Computed values

Q: What does r2SCAN meta-GGA give for CaMgAg4Al2 (R-3m)?
A: The Im ε$_{inter}$ at ħω = 0.5 eV is 57, the Im ε$_{inter}$ at ħω = 0.75 eV is 35, the Im ε$_{inter}$ at ħω = 1 eV is 25, the Im ε$_{inter}$ at ħω = 1.25 eV is 22, the Im ε$_{inter}$ at ħω = 1.5 eV is 20 and the Im ε$_{inter}$ at ħω = 2 eV is 9.6.

Q: What does r2SCAN meta-GGA give for B2 LuHg?
A: The Im ε$_{inter}$ at ħω = 0.5 eV is 19, the Im ε$_{inter}$ at ħω = 0.75 eV is 13, the Im ε$_{inter}$ at ħω = 1 eV is 11, the Im ε$_{inter}$ at ħω = 1.25 eV is 13, the Im ε$_{inter}$ at ħω = 1.5 eV is 14 and the Im ε$_{inter}$ at ħω = 2 eV is 18.

Task: estimate the r2SCAN meta-GGA result for Mg$_{5}$Bi (#155).
Answer: Im ε$_{inter}$ at ħω = 3 eV 6.5 and Im ε$_{inter}$ at ħω = 5 eV 1.7

Task: estimate the r2SCAN meta-GGA result for Ca$_{3}$Pd$_{3}$Al (#63).
Answer: Im ε$_{inter}$ at ħω = 3 eV 5.2 and Im ε$_{inter}$ at ħω = 5 eV 4.1